Computed values

Sr3Mg2Al9 (Immm) / r²SCAN / electron occupation of the 3p subshell per aluminum atom: 2.6 / DOS-weighted average of E − EF over occupied Al 3p states: -2.66 eV